With HSE06+D3, we obtain for L12 CrPt3 [Pm-3m] a spin moment of chromium of 3.28 μ_B and a spin moment of platinum of 0.16 μ_B. Experiment gives CrPt3 (Pm-3m) an ordered moment of 2.22 μB (for Cr, 300 K, ordered alloy) and an ordered moment of 0.27 μB (Cu3Au type, for Pt, ordered state).